rock-salt HfC (Fm-3m)
functional: optB88-vdW
elastic modulus C33: 519 GPa
elastic modulus C44: 171 GPa
elastic modulus C66: 171 GPa
experiment: C44 180 GPa (B1 NaCl, 298 K)

orthorhombic AlAg3 (Pmm2)
functional: WC
remark: doubtful
average band velocity magnitude at EF: 9.270 10⁵ m/s

monoclinic Na2CsTe2 (P2_1/m)
functional: r2SCAN+rVV10
formation enthalpy: -1.05 eV atom⁻¹

tetragonal AuRh2Ti2 (P4/mbm)
functional: r2SCAN
reflectance dip wavelength: 700 nm
R at the reflectance dip: 50 %